Fe4Al11 (space group P-1, triclinic) | r2SCAN | density of states at the Fermi level: 0.19 per eV per atom
Al5P3Se3 (space group Pmm2, orthorhombic), for T = 600 K | r2SCAN | median v_g (heat carriers, highest-κ direction): 2.1 km s⁻¹ | τ_median of heat carriers along the axis of largest κ: 8.1 ps
Hf3Ti3Ge2Si (space group P-62m, hexagonal) | PET-OMat-S (machine-learned potential) | mean atomic volume: 17.7 Å3/atom
WMoTe3Se (space group P3m1, trigonal) | HSE06 | calculated bandgap: 0.65 eV
AgBiSe2 (space group P-3m1, trigonal) | r2SCAN+rVV10 | bulk modulus B: 65 GPa
Bi4As2S3 (space group P-3m1, trigonal) | PET-MAD, harmonic, on a structure that the potential relaxed and DFT didn't | wavenumber of the lowest-lying q = 0 optical phonon computed with an ML potential (negative for an unstable mode): 14 cm^-1 | highest zone-centre mode wavenumber from an ML force field neglecting LO/TO splitting: 245 cm^-1 | minimum phonon frequency over cell-doubling q-points with a machine-learned interatomic potential (negative values denote imaginary frequencies): 10 cm^-1 | MLIP minimum phonon frequency ω_min (negative if imaginary, otherwise 0): 0 cm^-1 | highest phonon frequency from a machine-learned interatomic potential: 245 cm^-1 | MLIP-predicted mean phonon wavenumber: 124 cm^-1
Ce2PH2I (space group P-3m1, trigonal) | r2SCAN | convex hull distance ΔE_hull: 12 meV per atom | E_coh per atom: 4.15 eV atom⁻¹ | density: 5.85 g/cm3 | E_form (SOC): -1.271 eV atom⁻¹
Sr2TbCu2GaO7 (space group Ima2, orthorhombic), for T = 300 K | r2SCAN | median mean free path Λ of thermal energy carriers: 14 nm | thermal-conductivity-weighted median phonon group velocity: 2.6 km s⁻¹ | κ-weighted median phonon relaxation time: 5.4 ps